First-principles data

cubic PdZnAs [F$\bar{4}$3m]; DFT (r2SCAN); resistivity at 300 K of a square wire 8 nm wide in r2SCAN 55.1 μΩ cm